Calculated properties

Crystal	Symmetry	Functional	Result
ZnSiN₂ (zinc silicon nitride)	No. 160	PBE+D4	volume of the unit cell (hexagonal axes, Z = 3) 126.7 Å³; volume per atom 10.56 Å³
Co₄Al₅Si (cobalt aluminum silicide)	No. 156	r2SCAN	volume of the unit cell 130.2 Å³; number of atoms in the cell 10; volume per atom 13.02 Å³